Sn2HfSiO8 (Cmmm) by r²SCAN -> hole eff. mass (directional harmonic avg.) 1.845 m₀